Computed values

crystal & symmetry & method & result \\
\hline
monoclinic WSnPt$_2$S$_8$ & C2/m, monoclinic & PBEsol & unit cell volume (Z = 2) 510.5 Å³ \\
tetragonal InGaO$_2$ & P4mm, tetragonal & PBE+D3(BJ) & unit cell volume 61.04 Å³; number of atoms in the cell 4 \\